First-principles data

HSE06, on the structure from r2SCAN+rVV10 gives Sn4SeS3 in P-1, no. 2 an electronic permittivity in HSE06 of 12.60.